Simulation summary

FeMnPtAu5 (Pmm2) | GGA-PBEsol | mean atomic volume: 15.8 Å³/atom
Hg2SbOF6 (Fd-3m) | r²SCAN+rVV10 | plasma frequency ωp along a: 0.85 eV | plasma frequency along the b axis: 0.85 eV | intraband plasma frequency for c-axis polarisation: 0.85 eV | largest principal plasma frequency: 0.85 eV